Computed values

| crystal | space group | system | theory | phonon frequency at which cumulative κ_lat reaches 50% of the total [cm⁻¹] | phonon frequency at which cumulative κ_lat reaches 90% of the total [cm⁻¹] |
|---|---|---|---|---|---|
| Al5O3N3 | Pmm2 | 600 K | r²SCAN | 152 | 376 |
| BiMnS2Cl | Pnma | 300 K | r²SCAN | 32 | 115 |
| La2EuS4 | I-42d | 300 K | r²SCAN | 36 | 95 |
| Sc2Se2S | Immm | 600 K | r²SCAN | 64 | 167 |
| epsilon-InSe | P-6m2 | at 600 K | r2SCAN+rVV10 | 39 | 74 |
| TlSc3(BO3)4 | R32 | 600 K | r²SCAN | 95 | 330 |
| Fe2(SeO3)3 (ferric selenite) | P63/m | 300 K | r2SCAN+U | 43 | 131 |
| scheelite-type calcium molybdate | - | 600 K | r²SCAN | 75 | 368 |
| Mg3CdS4 | P-43m | 600 K | r²SCAN | 46 | 152 |
| Ba2FeS3 | Pnma | 600 K | r2SCAN+rVV10 | 39 | 93 |
| CuCrTeO6 | P42nm | 600 K | r²SCAN | 96 | 211 |
| CaTa4O11 | P6322 | at 600 K | r²SCAN | 62 | 332 |
| BiScO4 | Cmmm | 300 K | r²SCAN | 81 | 231 |
| Pt2IrO6 | C2/m | 300 K | r2SCAN+rVV10 | 118 | 205 |
| AgB3O5 | Pna21 | 600 K | r²SCAN | 299 | 862 |
| Sr3MgIrO6 | R-3c | 300 K | r²SCAN | 69 | 214 |
| BaMg2Sb2 | P-3m1 | 300 K | r2SCAN+rVV10 | 57 | 91 |
| Sr2ZnBiAs | Cmc21 | 600 K | r2SCAN+rVV10 | 31 | 98 |
| NiScGaO4 | Imma | at 300 K | r2SCAN+U | 75 | 178 |
| alpha-manganese dioxide | - | 600 K | r2SCAN+U | 113 | 283 |
| Y2NiRhO6 | P21/c | 300 K | r2SCAN+U | 61 | 198 |
| SrMn4O8 | C2/m | 600 K | r2SCAN+U | 127 | 353 |
| Na3SnSi3O9F | C2/m | 300 K | r²SCAN | 55 | 212 |
| Ba3CaMo2O9 | C2 | 300 K | r2SCAN+U | 58 | 254 |